{"compound": "TiPbTeO6", "space_group": "Pna2_1", "method": "DFT (r2SCAN)", "unit cell volume (Z = 4) [Å³]": 458.3}
{"compound": "ThAgLiK2O4", "space_group": "Cm", "method": "r²SCAN+D4", "conventional cell volume [Å³]": 296.7, "number of atoms in the cell": 18, "volume per atom [Å³]": 16.48}
{"compound": "Heusler GaVCo2", "method": "DFT (r2SCAN)", "volume of the conventional unit cell (Z = 4) [Å³]": 187.0, "volume per atom [Å³]": 11.69}
{"compound": "BaIn2As2 (barium indium arsenide)", "space_group": "P6_3/mmc", "method": "DFT (r2SCAN)", "unit-cell volume [Å³]": 303.4, "number of atoms in the cell": 10}